Simulation summary

| Formula | Symmetry | System | Method | Remark | Result |
|---|---|---|---|---|---|
| Nb$_2$Ru | P$\bar{3}$m1 | under an applied pressure of 6 GPa | r2SCAN | - | frequency of the lowest Γ-point optical mode (negative values denote imaginary frequencies) 177.1 cm^-1 |
| Sc$_2$HfRh | Cmcm | - | r2SCAN | - | electric field gradient V$_{zz}$ at Sc -2.27 ×10²¹ V/m²; (V$_{xx}$ − V$_{yy}$)/V$_{zz}$ at the Sc site 0.23; absolute value of the nuclear quadrupole coupling constant of scandium 12.1 MHz; highest NQR transition frequency for Sc 2.58 MHz; electric field gradient V$_{zz}$ at Hf -18.5 ×10²¹ V/m²; (V$_{xx}$ − V$_{yy}$)/V$_{zz}$ at the Hf site 0.83 |
| Zr4Co4NiPd | Pmmm | 1 + 1 superlattice | LDA | doubtful: it includes the strain energy of another functional's geometry | E$_f$ -0.4 eV atom⁻¹ |
| NiH$_3$IO$_6$·6H$_2$O | Pc | - | r2SCAN+rVV10 | - | Ni-site μ$_{spin}$ magnitude (incl. SOC) 1.70 Bohr magnetons; net spin magnetisation including spin-orbit coupling 2.00 μB per formula unit |